Calculated properties

| crystal | space group | theory | result |
|---|---|---|---|
| Rh₅Ni₄ | I4/mmm | PET-OMat-S (machine-learned potential) | volume of the conventional unit cell (18 atoms) 229.2 Å³ |
| AlB2-type tungsten diboride | - | DFT (PBEsol) | volume of the conventional unit cell 26.02 Å³; number of atoms in the cell 3 |
| Ru2GeO | R3m | DFT-LDA | volume of the conventional unit cell (hexagonal axes) 151.0 Å³; number of atoms in the cell 12 |
| rock-salt lanthanum monophosphide | - | MACE-MPA-0 (machine-learned potential) | volume of the conventional unit cell 222.2 Å³; number of formula units Z 4 |